First-principles data

When ScNbC2 [R-3m] is calculated with PET-OMat-S (machine-learned potential), the unit cell volume (hexagonal axes, 12 atoms) is 142.7 Å³. We ran r2SCAN+rVV10 on Ba2SmInSe5 [Cmc21] and found that its conventional cell volume (36 atoms) is 1084 Å³.